First-principles data

Crystal	Space group	Case	Theory	Surface EA [eV]	observed
NaCaAlF6	P321	(10-10) surface, ending in F over F, F and Na, from the bulk band edges	r2SCAN	1.78	-
Cd3Se2S	Cc	(010) surface, ending in Cd2SeS over Cd2SeS, from the bulk band edges	HSE06	4.71	-
BaTe2O6	Cmcm	(1 1 0) surface plane, outermost layer O (out of BaO), subsurface Te, 2 O, Ba (out of BaO) and 2 O, from the bulk band edges	HSE06	3.19	-
Al2SnTe	I-42d	(001) surface, ending in half a plane of Al over SnTe, from the bulk band edges	r2SCAN+rVV10	4.02	-
MnOF2	P21/c	(010) surface, 9.8 Å film	PBEsol	5.77	-
ordered Sn0.5Ge0.5	P63/mmc	(0001) surface plane, H-terminated 14.1 Å slab	HSE06	4.28	-
B-type yttrium oxide	-	(0 1 0) surface plane, outermost layer Y2O3, subsurface Y2O3, from the bulk band edges	r2SCAN	0.37	Y2O3 (Ia-3): surface electron affinity 1.84 eV
rocksalt silver chloride	-	(1 0 0) surface plane, outermost layer AgCl, subsurface AgCl, from the bulk band edges	HSE06	3.95	AgCl (Fm-3m): surface electron affinity 3 eV
ordered Mg0.5Hg0.5Se0.5S0.5	R3m	(11-20) surface plane, outermost layer MgHgSeS, subsurface MgHgSeS, from the bulk band edges	r2SCAN+rVV10	4.72	-
MnV4Se8	F-43m	(1 1 0) surface plane, outermost layer Se (out of VSe), subsurface a half layer of Se, V (out of VSe) and MnV2Se4, from the bulk band edges	HSE06	4.78	-
Zr3Pd4Bi2Sb2	I-42m	(1 0 1) surface plane, outermost layer Pd, subsurface ZrSb, from the bulk band edges	HSE06	3.67	-
TlGaTe2 (thallium gallium telluride)	I4/mcm	(1 1 0) surface plane, outermost layer a half layer of Tl, subsurface Te, from the bulk band edges	r2SCAN+rVV10	3.66	-
skutterudite IrP3	Im-3	(100) surface, ending in half a plane of P over P and Ir, from the bulk band edges	r2SCAN	4.37	-
SrP2O6 (strontium metaphosphate)	P21/c	(0 1 1) surface plane, outermost layer a half layer of O, subsurface O, PO, a half layer of O and O, from the bulk band edges	r2SCAN	3.42	-
Mg4CdS5	P3m1	(11-20) surface, ending in Mg4CdS5 over Mg4CdS5, from the bulk band edges	HSE06	3.38	-
FrNa2SbS4	I-42m	(1 0 0) surface plane, 11.0 Å thick film	PBEsol	3.67	-